Formula & Space group & Functional & Remark & E$_{form}$ [eV/atom] & measured \\
\hline
orthorhombic MgRh$_5$Al$_6$ & Immm, no. 71 & r2SCAN & - & -0.94 & - \\
orthorhombic W$_2$Cr$_3$Fe & Amm2, no. 38 & AM05 & doubtful: it includes the strain energy of another functional's geometry & 0.15 & - \\
half-Heusler TiNiSn & F$\bar{4}$3m, no. 216 & MACE-MPA-0 (a learned potential that was trained on PBE), at its own relaxed structure and not DFT's & - & -0.52 & - \\
trigonal RaPdTeO$_6$ & P312, no. 149 & r2SCAN & - & -1.48 & - \\
tetragonal Mg$_2$Ni & I4/mcm, no. 140 & BEEF-vdW & - & -0.18 & Mg2Ni (P6222): formation enthalpy -0.179 eV/atom \\
orthorhombic Cs$_2$MgGe$_3$Se$_8$ & P2$_1$2$_1$2$_1$, no. 19 & PBE+D3 & - & -0.71 & - \\
tetragonal K$_2$Mg$_2$SbBi & P4mm, no. 99 & PET-OMAD-S (machine-learned potential) & - & -0.55 & - \\
orthorhombic BaLaCuS$_3$ & Pnma, no. 62 & r2SCAN+rVV10 & - & -1.94 & - \\
tetragonal Sc$_3$CoAg$_2$ & P4/mmm, no. 123 & MACE-MPA-0 (machine-learned potential) & - & -0.30 & - \\
TlAg2CoF8 & P2/m & r2SCAN+U & - & -1.78 & - \\
monoclinic ZnHgSe$_2$ & Cm, no. 8 & HSE06 & - & -0.57 & - \\
cubic K$_4$Ba$_4$Ti$_3$SnRu$_4$O$_{24}$ & P$\bar{4}$3m, no. 215 & r2SCAN & - & -2.27 & - \\
monoclinic InGa$_2$NSb$_2$ & Cm, no. 8 & r2SCAN & - & -0.03 & - \\
trigonal TlInBiH & P3m1, no. 156 & r2SCAN+rVV10 & - & 0.07 & - \\
Ti3CoPt2 & P4/mmm & r2SCAN & - & -0.75 & - \\
trigonal Y$_3$SbAs$_2$ & P$\bar{3}$m1, no. 164 & r2SCAN+rVV10 & - & -1.67 & - \\
SrLa4Mg & P4/mmm & r2SCAN & - & 0.01 & - \\
monoclinic InNbO$_4$ & C2/m, no. 12 & vdW-DF-cx & doubtful: it includes the strain energy of another functional's geometry & -2.33 & - \\
monoclinic MgZn$_4$SeS$_2$Te$_2$ & Cm, no. 8 & r2SCAN+D3(BJ) & doubtful: it includes the strain energy of another functional's geometry & -0.88 & - \\
rhombohedral Tl$_2$MgTe$_2$ & R$\bar{3}$m, no. 166 & rev-vdW-DF2 & - & -0.47 & - \\
trigonal LiLaAg$_2$P$_2$ & P$\bar{3}$m1, no. 164 & vdW-DF2 & doubtful: it includes the strain energy of another functional's geometry & -0.64 & - \\
rhombohedral Na$_4$AgAt$_5$ & R$\bar{3}$m, no. 166 & r2SCAN+rVV10 & - & -1.02 & - \\
alpha-Sn2P2O7 & P21/c & r2SCAN & - & -2.04 & - \\
orthorhombic Ti$_7$Sn$_3$O$_{20}$ & Cmmm, no. 65 & r2SCAN & - & -2.85 & - \\
monoclinic Ca$_3$MnO$_4$ & C2/m, no. 12 & r2SCAN+U & - & -2.94 & - \\
FeGa2Si & P63/mmc & LDA & doubtful: it includes the strain energy of another functional's geometry & -0.19 & - \\
tetragonal Ta$_3$V$_3$C & I4$_1$/amd, no. 141 & r2SCAN & - & -0.20 & - \\
cubic Fe$_2$InGe & Fm$\bar{3}$m, no. 225 & PBEsol & not the ground state & 0.24 & - \\
IrPdSn2 & P-3m1 & r2SCAN+rVV10 & - & -0.40 & - \\
cubic Tl$_3$NpO$_6$ & Fm$\bar{3}$m, no. 225 & r2SCAN & - & -1.62 & - \\
orthorhombic MnFe$_6$Ge$_6$ & Immm, no. 71 & r2SCAN & - & -0.04 & - \\
SrCaPt2Ga2 & P-3m1 & r2SCAN+SOC & - & -0.89 & - \\